[r²SCAN+rVV10] AgTa2S4 [#164]: field gradient Vzz (Ag) = -4.92 ×10²¹ V/m², field gradient's asymmetry (Ag) = 0.00, field gradient Vzz (Ta) = -5.16 ×10²¹ V/m², field gradient's asymmetry (Ta) = 0.00, quadrupole coupling size (Ta) = 396 MHz, highest NQR line (Ta) = 84.8 MHz
[r²SCAN+rVV10] C5H16CrN2O4 [#2]: nearest neighbours (N–H) = 1.04 Å, nearest neighbours (H–C) = 1.09 Å, nearest neighbours (C–C) = 1.53 Å, nearest neighbours (Cr–O) = 1.61 Å
[r²SCAN] ZnSb2 [#61]: lattice thermal conductivity in its best direction at 300 K by the Boltzmann equation in r2SCAN = 8.37 W/(m K)
[HSE06] Al2SiSe [I-42d]: volume = 23.4 Å³/atom
[r²SCAN] NaP [#19]: shear modulus = 14.7 GPa, Young's modulus = 37.9 GPa, Poisson ratio = 0.29, density = 2.11 g/cm³, hydrostatic bulk modulus = 29.8 GPa, universal anisotropy index = 0.72
[r²SCAN] BiScO3 [#14]: rms displacement at 298 K (Bi, a) = 0.100 Å, rms displacement at 298 K (Bi, b) = 0.080 Å, rms displacement at 298 K (Bi, c) = 0.076 Å, rms displacement at 298 K (Sc, a) = 0.077 Å, rms displacement at 298 K (Sc, b) = 0.071 Å, rms displacement at 298 K (Sc, c) = 0.082 Å
[r²SCAN] MnRh4Al3 [#47]: magnetisation = 0.50 T, spin polarisation at Fermi level = 23 %
[r²SCAN] Ag2GaAl4 [#166]: bulk modulus = 93 GPa
[MVS] RhTe6Br3 [#167], Se substituting for Te (Se_Te), with 4.17% selenium: calculated widest gap near the Fermi level = 1.726 eV, calculated gap between filled and empty levels = 1.726 eV
[r²SCAN with hybrid band edges] a-Sc0.6Y0.4O1.5 on 4H-SiC (remark: a learned potential made the glass; this method failed a lab check: barrier for electrons): electron barrier = 0.366 eV
[r²SCAN+rVV10] CsLa2YTe4 [#166]: volume = 36.5 Å³/atom
[TM] MgZrIrIn [#216], uniaxial strain ∥ [110]: +3%: energy relative to the unstrained cell = 7.368 meV/atom, uniaxial stress, positive in tension = 4.531 GPa
[r²SCAN+rVV10] BaCuSnAs2 [#12]: mean Bader charge (Ba) = 1.32 e, mean Bader charge (Cu) = 0.15 e, mean Bader charge (Sn) = 0.33 e, mean Bader charge (As) = -0.90 e
[GW (G0W0 from HSE06)] Na2ZnCl4 [Cmmm]: calculated smallest direct gap = 7.373 eV
[r²SCAN] Ni2S3 [#167]: permittivity at 633 nm (ε1) = 1.2, permittivity at 633 nm (ε2) = 19
[r²SCAN+rVV10] SrCuInSe3 [#11]: shear modulus = 27.4 GPa, Young's modulus = 69.7 GPa, Poisson ratio = 0.27, density = 5.75 g/cm³, hydrostatic bulk modulus = 50.5 GPa, universal anisotropy index = 0.34